r2SCAN predicts that Ag4CuPd3O8 (space group C2/m) has a volume magnetization μ0M of 0.026 T and a spin polarization ratio at the Fermi level of -21 %.

r2SCAN predicts that AmZnSbO (space group No. 129) has a volume magnetization μ0M of 0.86 T and a spin polarization ratio at the Fermi level of 76 %.

r2SCAN+U predicts that NiIr2F9 (space group No. 150) has a volume magnetization μ0M of 0.076 T and a spin polarization ratio at the Fermi level of 100 %.

r2SCAN+rVV10 gives C24H32N6NiO12 (space group No. 2) a volume magnetization μ0M of 0.036 T.

r2SCAN+U predicts that Cs2Pu3O8(SeO3)2 (space group No. 2) has a volume magnetization μ0M of 0.17 T.

r2SCAN gives MnFe5Co6 (space group Immm) a volume magnetization μ0M of 2.42 T and a spin polarization ratio at the Fermi level of 45 %.

r2SCAN+U predicts that Ca2FeIrO6 (space group C2/m) has a volume magnetization μ0M of 0.71 T and a spin polarization ratio at the Fermi level of -100 %.

r2SCAN+U predicts that Sr3NiScO6 (space group No. 15) has a volume magnetization μ0M of 0.080 T.